Calculations on YTi6Ge4 (space group R-3m) with r2SCAN yield a magnon bandwidth of 423 meV. With r2SCAN, we obtain for In₂La (space group #74) a magnon bandwidth of 309 meV. Calculations on Mg2RhIr5B2 (space group P4/mbm) with r2SCAN yield a magnon bandwidth of 235 meV. Calculations on AlIrVTi (space group #216) with r2SCAN yield a magnon bandwidth of 216 meV.